Calculated properties

[DFT (r2SCAN)] monoclinic RbGa₂P₅O₁₆ [Pc]: mean Bader basin volume (Rb) = 29.1 Å³, mean Bader basin volume (Ga) = 6.7 Å³, mean Bader basin volume (P) = 2.8 Å³, mean Bader basin volume (O) = 15.8 Å³
[revPBE+D3] CsLu7Se11 [Cmce]: energy of formation = -1.8 eV/atom
[r2SCAN+U] triclinic (VO)₃(AsO₄)₂·2H₂O [P1̄]: mean Bader basin volume (V) = 7.1 Å³, mean Bader basin volume (H) = 1.7 Å³, mean Bader basin volume (As) = 7.6 Å³, mean Bader basin volume (O) = 14.6 Å³
[hybrid DFT (HSE06)] (101̄0)-oriented trigonal La₃In₂Ga surface [P3̄m1], t_film = 9.4 Å: work function = 3.1 eV
[DFT (r2SCAN)] La2Rh3 [Cmce]: colour CIELAB (L*) = 80, colour CIELAB (a*) = 0.00, colour CIELAB (b*) = 1, colour CIELAB (C*) = 1
[DFT (r2SCAN)] tetragonal HfPdAg [I4mm]: density of states within about 0.2 eV of the Fermi level = 0.337 states/eV per atom, mean Fermi velocity = 5.741 10⁵ m/s, shear modulus (Hill average) = 58.19 GPa, Young's modulus (Hill average) = 155.1 GPa, elastic constant C11 = 198.8 GPa, elastic constant C12 = 157.0 GPa
[DFT (r2SCAN)] tetragonal Hf₃Fe₂Ni [P4/mmm], +1% [100] uniaxial strain: lowest optical phonon at the zone centre (negative if imaginary) = 67.48 cm⁻¹
[PET-OMat-S (machine-learned potential)] monoclinic ZnSiO₃ [C2/m]: lowest optical phonon at the zone centre (negative if imaginary) = 108.2 cm⁻¹, mean lattice thermal conductivity at 300 K = 8.331 W/(m K), mean lattice thermal conductivity at 300 K with a single isotope of each element = 8.437 W/(m K)
[DFT (r2SCAN)] orthorhombic ScRhPtCu [Pmmm]: field gradient Vzz (Sc) = -0.99 ×10²¹ V/m², field gradient's asymmetry (Sc) = 0.30, quadrupole coupling size (Sc) = 5.25 MHz, highest NQR line (Sc) = 1.11 MHz, field gradient Vzz (Rh) = -7.48 ×10²¹ V/m², field gradient's asymmetry (Rh) = 0.01
[r2SCAN with HSE06 band edges] Au3SnP7 [P21/m], S on P's site, site 4f at 0.28 0.09 0.2, in the growth that favours it most: formation energy with Fermi level in mid gap = 1.40 eV
[hybrid DFT (HSE06)] (101̄0)-oriented hexagonal La₃Rh₂AgIn₃ surface [P6̄2m], t_film = 19.6 Å: computed band gap = 0.0 eV
[SG4] rhombohedral RbLi₂YCl₆ [R3̄], under 4 GPa: lowest optical phonon at the zone centre (negative if imaginary) = 53.32 cm⁻¹, mean electronic relative permittivity = 2.833, long-wavelength refractive index (mean over directions) = 1.683, birefringence (extraordinary less ordinary index) = -0.098